DFT results

HfIn3N4 (Pm-3m) by PET-OMAD-S (machine-learned potential) => average linear thermal expansion coefficient at room temperature 14.84 ×10⁻⁶ K⁻¹, mode-averaged Grüneisen parameter at room temperature 2.878, Cp(300 K) 177.92 J/(mol K), entropy at 298.15 K 202.96 J/(mol K)
NiPd₆In (P4/mmm, no. 123) by r²SCAN => ΔE_hull 57 meV atom⁻¹, E_coh 4.17 eV/atom, D(EF) 1.00 per eV per atom, γ_bare 18.80 mJ/(mol K²), crystal density 11.21 g/cc
calcium hexaboride (CaB6) (Pm-3m, no. 221) by r²SCAN => vib. entropy (50 K) 4.2 J/(mol K), vib. entropy (100 K) 17.5 J/(mol K), vib. entropy (200 K) 48.3 J/(mol K), vib. entropy (298 K) 79.1 J/(mol K), vib. entropy (600 K) 161.7 J/(mol K), vib. entropy (1000 K) 239.4 J/(mol K); vs expt.: standard entropy = 18.47 cal/(mol K) (298 K)
BaCuO2 (Cmmm) by PBEsol+DMFT => electronic heat capacity coefficient 1.992 mJ/(mol K²)
Li₄Y₃ThS₈ (R-3m, no. 166) by r²SCAN => ΔE_hull 36 meV atom⁻¹, E_coh 5.06 eV/atom, D(EF) 0.23 per eV per atom, γ_bare 8.6 mJ/(mol K²), crystal density 3.93 g/cc, E_form (SOC) -2.046 eV/atom
Ir₂CoNiAl₄ (P4mm, no. 99) by PBEsol+DMFT => electronic heat capacity coefficient 16.920 mJ/(mol K²)
Ta₃O₄N (P6₃/m, no. 176) by PET-MAD, harmonic, on a structure that the potential relaxed and DFT didn't => upper-to-lower edge frequency ratio of the lowest phonon band gap (machine-learning potential, 1 if no gap) 1.02, vibrational zero-point energy calculated with a machine learning force field 69.5 meV atom⁻¹, vibrational entropy at 298 K from a machine-learning potential 151.2 J/(mol K)
BaAs (P-62m, no. 189) by r2SCAN+rVV10 => molar heat capacity at constant volume at 50 K 26.2 J/(mol K), molar heat capacity at constant volume at 100 K 40.8 J/(mol K), molar heat capacity at constant volume at 200 K 47.2 J/(mol K), molar heat capacity at constant volume at 298 K 48.6 J/(mol K), molar heat capacity at constant volume at 600 K 49.6 J/(mol K), molar heat capacity at constant volume at 1000 K 49.8 J/(mol K)
AgSbTe (Pnma, no. 62) by r2SCAN+rVV10, harmonic, at constant volume => molar heat capacity at constant volume at 298 K (harmonic, r²SCAN) 72.9 J/(mol K)
V₅W₂Mo₄ (C2/m, no. 12) by r²SCAN => ΔE_hull 27 meV atom⁻¹, E_coh 5.71 eV/atom, D(EF) 0.70 per eV per atom, γ_bare 18.3 mJ/(mol K²), crystal density 10.43 g/cc, E_form (SOC) -0.089 eV/atom
ScAu₅ (Cmmm, no. 65) by r²SCAN => ΔE_hull 71 meV atom⁻¹, E_coh 3.94 eV/atom, D(EF) 0.35 per eV per atom, γ_bare 4.98 mJ/(mol K²), crystal density 15.94 g/cc, E_form (SOC) -0.425 eV/atom
Mg₂Pd₉Cu (P4/mmm, no. 123) by r²SCAN => ΔE_hull 16 meV atom⁻¹, E_coh 4.01 eV/atom, D(EF) 0.91 per eV per atom, γ_bare 25.8 mJ/(mol K²), crystal density 9.99 g/cc